r2SCAN+rVV10 predicts that C6H12FeN8O8 (P-1, triclinic) has an elastic constant (C24) of 1.0 GPa, an elastic constant (C25) of 4.0 GPa, an elastic constant (C26) of -29.4 GPa, an elastic constant (C34) of 6.2 GPa, an elastic constant (C35) of 12.5 GPa and an elastic constant (C36) of 4.1 GPa.
r2SCAN+rVV10 predicts that Sn6Sb2AsTe3 (C2/m, monoclinic) has an electrons per atom (filled shells, Sn 5s) of 1.7, a band centre from the Fermi level (filled shells, Sn 5s) of -6.56 eV, an electrons per atom (filled shells, Sn 5p) of 2.1, an electrons per atom (filled shells, Sb 5s) of 1.6, a band centre from the Fermi level (filled shells, Sb 5s) of -9.27 eV and an electrons per atom (filled shells, Sb 5p) of 3.4.
r²SCAN gives Ba2Zn2Ga (C2/m, monoclinic) a shear modulus of 9.2 GPa, a Young's modulus of 24.6 GPa, a Poisson ratio of 0.34, a density of 5.36 g/cm³, a hydrostatic bulk modulus of 25.0 GPa and a universal anisotropy index of 2.4.
r2SCAN+rVV10 shifted to the HSE06 gap predicts that C14H14FNO2 (P-1, triclinic) has a refractive index at long wavelengths of 1.71, an electronic permittivity of 2.92, a refractive index at 589 nm of 1.74, a birefringence at long wavelengths of 0.160, a birefringence at 589 nm of 0.178 and a Abbe number of 33.
r²SCAN predicts that Pu2C3-type La2C3 has a reflectance (450 nm) of 23 %, a reflectance (550 nm) of 39 %, a reflectance (633 nm) of 45 % and a reflectance (650 nm) of 49 %.
r2SCAN+rVV10 predicts that Fddd TiSi2(001) on P-3m1 SrMg2Bi2(0001) has a shortest distance across of 2.59 Å and an interface dipole of 0.26 eV.
GGA-PBEsol predicts that Ti2Nb3Co5 (P4/mmm, tetragonal) has a density of states within about 0.2 eV of the Fermi level of 0.880 states/eV per atom, a shear modulus (Hill average) of 70.23 GPa, a Young's modulus (Hill average) of 190.1 GPa, an elastic constant C11 of 324.6 GPa, an elastic constant C12 of 147.6 GPa and an elastic constant C13 of 171.3 GPa.
r²SCAN gives RhPd4Pt5 (P4/mmm, tetragonal) (remark: metallic, and in good metals electrons carry most of the heat) a bulk over shear modulus of 3.15, a longitudinal sound speed of 4.40 km/s, a transverse sound speed of 2.08 km/s, a mean sound speed of 2.34 km/s, a Debye temperature of 282 K and a minimum lattice thermal conductivity of 0.78 W/(m K).
r²SCAN gives WRh3Pt (P-1, triclinic) a mean interband ε2 from 800 to 2500 nm of 87.
r²SCAN predicts that Sr2TiSnO6 (C2/m, monoclinic) has an energy above hull of 8 meV/atom, a cohesive energy of 5.82 eV/atom, a density of 5.78 g/cm³ and a formation energy with spin-orbit coupling of -2.958 eV/atom.
HSE06 + spin-orbit coupling predicts that electrons in CaHAsO4·2H2O (Cc) has a highest power factor over relaxation time (300 K) of 3.0 ×10¹⁰ W/(m K² s), a highest power factor over relaxation time (600 K) of 8.2 ×10¹⁰ W/(m K² s) and a highest power factor over relaxation time (900 K) of 15 ×10¹⁰ W/(m K² s).
r²SCAN gives LaCuGe3 (P2/m, monoclinic) a states at the Fermi level per eV per atom of its element (La 5d) of 0.28, a states at the Fermi level per eV per atom of its element (La 4f) of 0.079, a states at the Fermi level per eV per atom of its element (Cu 3d) of 0.064, a states at the Fermi level per eV per atom of its element (Ge 4s) of 0.040 and a states at the Fermi level per eV per atom of its element (Ge 4p) of 0.16.